Simulation summary

formula	symmetry	theory	D(E$_{F}$) [per eV per atom]
TlCu4S3	P4/mmm	r2SCAN	0.45
1T-manganese diselenide	P-3m1	r2SCAN+rVV10	0.28
MnPdZn$_{2}$	I4/mmm	r2SCAN	0.32
Ba$_{2}$VSe$_{5}$	Cm	r2SCAN+rVV10	0.22
Fe$_{4}$Zn	Fmmm	r2SCAN	0.52
Ni2ZrGa	P63/mmc	r2SCAN	0.63
ScHf$_{2}$Zr$_{4}$	R-3m	r2SCAN	0.89
VMn2Si6	C222	r2SCAN	0.098
Fe$_{2}$Pt$_{6}$Au	C2/m	r2SCAN	0.68
Ca$_{2}$LaPt$_{3}$	Cmmm	r2SCAN	0.34
LaSc$_{2}$Ga$_{6}$	P6/mmm	r2SCAN	0.42
Nb$_{2}$CuGa$_{3}$	P6$_{3}$/mmc	r2SCAN	0.21
ZrCuAl	Imma	r2SCAN	0.51
TiV$_{2}$Ir$_{9}$	P4/mmm	r2SCAN	0.44
Sc$_{3}$ZrNi$_{2}$	Pmc2$_{1}$	r2SCAN	0.95
Zr$_{3}$WMn$_{8}$	P1	r2SCAN	0.86